compound  symmetry  method  remark  result
KCuF<sub>5</sub>  Imma  r2SCAN  -  convex hull distance ΔE<sub>hull</sub> 22 meV atom⁻¹; E<sub>coh</sub> per atom 3.18 eV per atom; D<sub>calc</sub> 3.10 g/cm3
La<sub>4</sub>NiCo<sub>3</sub>O<sub>12</sub>  P-1  r2SCAN+U  -  Pugh ratio (K/G) 2.22; compressional wave velocity 6.12 km/s; v<sub>t</sub> 3.25 km/s; mean sound velocity v<sub>m</sub> 3.63 km/s; θ<sub>D</sub> 479 K; κ<sub>L</sub>,min 1.4 W/m·K
Cs3NaU2Se6  C2/m  r2SCAN+rVV10  -  formation enthalpy -1.59 eV per atom
Zr<sub>2</sub>CO  C2/c  r2SCAN  metallic, and in good metals electrons carry most of the heat  κ<sub>e</sub> (Wiedemann–Franz, 300 K) 30 W/m·K; Pugh ratio (K/G) 1.71; compressional wave velocity 7.39 km/s; v<sub>t</sub> 4.24 km/s; mean sound velocity v<sub>m</sub> 4.71 km/s; θ<sub>D</sub> 602 K; κ<sub>L</sub>,min 1.6 W/m·K
HfV<sub>2</sub>H<sub>4</sub>  I4<sub>1</sub>/a  r2SCAN  -  real part of the dielectric function at 633 nm 0.81; ε<sub>2</sub> at 633 nm 26
Mn<sub>5</sub>SiP<sub>2</sub>  Immm  r2SCAN  -  bulk resistivity times mean free path along the axis where the product is largest 21.0 ×10⁻¹⁶ Ω m²
InTiS<sub>2</sub>  P6<sub>3</sub>/mmc  r2SCAN  -  square root of the Fermi-surface average of v_F² 5.47 10⁵ m/s; plasma frequency along the a axis 5.07 eV; plasma frequency ω<sub>p</sub> along b 5.07 eV; Drude plasma frequency for E ∥ c 2.26 eV
BaGa<sub>2</sub>O<sub>4</sub>  Cc  r2SCAN  -  elastic tensor component C<sub>11</sub> 89.3 GPa; elastic tensor component C<sub>12</sub> 45.0 GPa; elastic tensor component C<sub>13</sub> 74.9 GPa; elastic tensor component C<sub>22</sub> 45.8 GPa; elastic tensor component C<sub>23</sub> 22.8 GPa; elastic tensor component C<sub>33</sub> 92.9 GPa